Simulation summary

CrTeBr [C2/m] by rVV10 → net spin moment 1.0 Bohr magnetons per atom
FeGa2Cl8 [C2/c] by r2SCAN+U+rVV10 → net spin moment 0.0 Bohr magnetons per atom
BiZr15O32 [P1] by PBE0 (remark: the magnetic order is undecided) → net spin moment 0.0 Bohr magnetons per atom
Lu4FeCo3C4 [P-4m2] by DFT-r2SCAN → net spin moment 0.0 Bohr magnetons per atom